{"formula": "BaTiO3", "sg": "C2/m", "case": "(100) surface, 12.9 Å film", "xc": "HSE06", "surface electron affinity (EA) [eV]": 1.0, "measured": "BaTiO3 (phase not stated): surface electron affinity 3.82 eV (conduction band minimum relative to vacuum)"}
{"formula": "orthorhombic Ti6NbBi", "sg": "No. 38", "case": "Pb_Bi, 1 in 4", "xc": "PET-OMat-S (machine-learned potential)", "substitutional energy [eV]": 0.2}
{"formula": "HfTaNbC3", "sg": "P3m1", "xc": "PBEsol", "heat of formation [eV atom⁻¹]": -0.8}
{"formula": "trigonal Mn2TeSe3", "sg": "No. 164", "xc": "r2SCAN+rVV10", "net magnetization [Bohr magnetons per atom]": 1.0}
{"formula": "rhombohedral KHoS2", "sg": "No. 166", "xc": "r2SCAN+rVV10", "D_calc [g cm⁻³]": 4.43, "decomposition energy ΔEd (compound minus competing phases) [meV/atom]": -215}
{"formula": "tetragonal HfZrMoRh", "sg": "No. 99", "xc": "r2SCAN", "mean atomic volume [Å³/atom]": 18}
{"formula": "Cu2Ge3Se5", "sg": "R-3m", "xc": "r2SCAN", "heat of formation [eV atom⁻¹]": -0.1}
{"formula": "Mo2SeS3", "sg": "P3m1", "case": "Ni on Mo's site, site 1b at 1/3 2/3 0.49, in the growth that favours it most", "xc": "r2SCAN+rVV10 with HSE06 band edges", "energy of defect formation with the Fermi level at the gap centre [eV]": 2.84}